Crystal; Functional; Remark; Effective work function [eV]
crystalline Re3Ti–a-ZrO2 interface, with 4.5 interfacial O atoms per nm²; DFT (r2SCAN); "a learned potential made the glass; this method failed its lab check"; 4.022
TaTi–a-Al2O3 interface; DFT (r2SCAN); "a learned potential made the glass; this method failed a lab check: effective work function on HfO₂"; 3.74